First-principles data

Formula  Symmetry  Case  Functional  Remark  Result
orthorhombic Fe₅Co₆Ga  Cmmm, #65  shear strain of +2.25% between the [001] and [010] directions  WC  -  net magnetic moment μ 1.9 Bohr magnetons per atom
Sc2S  P4/nmm  -  DFT-PBEsol  -  softest optical mode frequency at q = 0 (negative if unstable) 96.59 1/cm
monoclinic yttrium pentaphosphate  C2/c, #15  O interstitial (Oᵢ), growth conditions most conducive to defect formation  r2SCAN with HSE06 band edges  -  E_f(q = +2, EF = E_VBM) 1.45 eV; E_f(q = +1, EF = E_VBM) 1.61 eV; E_f(q = 0, EF = E_VBM) 3.49 eV; E_f(q = -1, EF = E_VBM) 6.00 eV; E_f(q = -2, EF = E_VBM) 8.87 eV
amorphous Sb17Ga7Se76  -  -  r2SCAN+rVV10  a learned potential made the glass; its conductivities tend to be high  k_min(300 K) in the Cahill-Pohl model 0.26 W m-1 K-1; Cahill-Pohl minimum thermal conductivity at high temperature 0.27 W m-1 K-1; speed of sound (longitudinal) 2.21 km/s; shear wave velocity 1.18 km/s
rhombohedral Sc₂N  R3̄m, #166  -  rVV10  -  bulk modulus 102 GPa
tetragonal Ca₂LaZn₃  P4/mmm, #123  -  DFT-r2SCAN  -  net magnetic moment μ 0.0 Bohr magnetons per atom
trigonal Li₂HfBr₆  P3̄1m, #162  2D form, 2L  SevenNet-0+D3(BJ) (machine-learned potential)  -  energy of cleavage 0.2 J m⁻²
tetragonal RuRh₆Pt  P4/mmm, #123  -  DFT-r2SCAN  -  volume 14 Å³ per atom
tetragonal K₄InBr₅  I4/m, #87  -  MACE-MPA-0 (machine-learned potential)  -  bulk modulus 15 GPa
orthorhombic NaYbSiO₄  Pnma, #62  for T = 300 K  DFT-r2SCAN  -  50% thermal conductivity accumulation frequency at 100 nm grain size 73 1/cm; 90% thermal conductivity accumulation frequency at 100 nm grain size 193 1/cm
monoclinic Pd₃Au₂Zn₂  C2/m, #12  -  DFT-r2SCAN  -  11 component of the elastic stiffness tensor in Voigt notation 177 GPa; 12 component of the elastic stiffness tensor in Voigt notation 150 GPa; 13 component of the elastic stiffness tensor in Voigt notation 104 GPa; 22 component of the elastic stiffness tensor in Voigt notation 194 GPa; 23 component of the elastic stiffness tensor in Voigt notation 134 GPa; 33 component of the elastic stiffness tensor in Voigt notation 204 GPa
PKU-5 (Al4B6O15)  -  interstitial Al, in the growth that favours it most  r2SCAN with HSE06 band edges  further charges may be stable  E_f(q = +3, EF = E_VBM) -5.98 eV; E_f(q = +2, EF = E_VBM) -2.55 eV; E_f(q = +1, EF = E_VBM) 0.77 eV; E_f(q = -2, EF = E_VBM) 17.57 eV